First-principles data

We ran r²SCAN on La5Fe2Ag (I4/mcm) and found that its hull distance is 123 meV/atom, its energy of cohesion is 3.93 eV per atom, its DOS at the Fermi level is 1.01 per eV per atom, its band value of the electronic specific heat coefficient is 19.04 mJ/(mol K²) and its theoretical density is 6.60 g/cc.

We ran r²SCAN on Mo3PtB3 (Cmcm) and found that its hull distance is 66 meV/atom, its energy of cohesion is 6.30 eV per atom, its DOS at the Fermi level is 0.36 per eV per atom, its band value of the electronic specific heat coefficient is 6.02 mJ/(mol K²), its theoretical density is 10.97 g/cc and its formation energy with SOC is -0.414 eV per atom.

When TiSnSe4 (C2/m) is calculated with r2SCAN+rVV10, the hull distance is 66 meV/atom, the energy of cohesion is 4.01 eV per atom, the DOS at the Fermi level is 0.25 per eV per atom, the band value of the electronic specific heat coefficient is 3.54 mJ/(mol K²), the theoretical density is 5.48 g/cc and the formation energy with SOC is -0.806 eV per atom.

We ran r²SCAN on Zr3CuN (Cmcm) and found that its hull distance is 0.0 meV/atom, its energy of cohesion is 6.10 eV per atom, its DOS at the Fermi level is 0.66 per eV per atom, its band value of the electronic specific heat coefficient is 7.80 mJ/(mol K²) and its theoretical density is 7.04 g/cc.

We ran r²SCAN on PrPt (Cmcm) (remark: 4f levels left out) and found that its hull distance is 5 meV/atom, its DOS at the Fermi level is 0.64 per eV per atom, its band value of the electronic specific heat coefficient is 3.04 mJ/(mol K²), its theoretical density is 11.31 g/cc and its formation energy with SOC is -1.188 eV per atom. Experiment gives PrPt (Cmcm) a formation enthalpy of -206.9 kJ/mol (298 K, high temperature calorimetry).

We ran r²SCAN on HfTa3Ni2 (Fmm2) and found that its hull distance is 45 meV/atom, its energy of cohesion is 6.84 eV per atom, its DOS at the Fermi level is 0.99 per eV per atom, its band value of the electronic specific heat coefficient is 14.04 mJ/(mol K²), its theoretical density is 14.59 g/cc and its formation energy with SOC is -0.260 eV per atom.

We ran r²SCAN on Sc6Au5Ga (Cmmm) and found that its hull distance is 4 meV/atom, its energy of cohesion is 4.50 eV per atom, its DOS at the Fermi level is 0.56 per eV per atom, its band value of the electronic specific heat coefficient is 15.8 mJ/(mol K²), its theoretical density is 9.48 g/cc and its formation energy with SOC is -0.855 eV per atom.

When Hf2Ir3In2 (R-3m) is calculated with r²SCAN, the hull distance is 0.0 meV/atom, the energy of cohesion is 6.33 eV per atom, the DOS at the Fermi level is 0.25 per eV per atom, the band value of the electronic specific heat coefficient is 4.13 mJ/(mol K²), the theoretical density is 14.66 g/cc and the formation energy with SOC is -0.769 eV per atom.